Computed values

Within r²SCAN, ScMgRh4In2 (P4/mmm, tetragonal) is found to have a states at the Fermi level of 0.22 per eV per atom.